DFT results

Task: estimate the DFT-r2SCAN result for the (013) surface of Ti6PdGaN2 (space group Amm2) (slab: large).
Answer: adsorption energy of H by r2SCAN -1.15 eV, adsorption energy of OH by r2SCAN -2.504 eV and adsorption energy of H less that of OH by r2SCAN 1.36 eV